Computed values

Task: estimate the PBE result for the (111) BaRu₂Ge₂ surface (No. 70).
Answer: electron work function 3.0 eV

Q: What does PBE give for the (0001) BaCu₂Ga surface (No. 166)?
A: The electron work function is 1.9 eV.